Q: What does DFT-PBEsol give for monoclinic FeMn2CrZr2 (space group C2/m) (remark: doubtful)?
A: The density of states within about 0.4 eV of the Fermi level is 1.012 states/eV per atom, the spin polarisation near the Fermi level is 3.63 %, the shear modulus (Hill average) is 64.96 GPa, the Young's modulus (Hill average) is 173.8 GPa, the highest zone-centre vibration of the computed cell is 334.2 cm⁻¹ and the largest spin moment on one atom is 1.247 μB.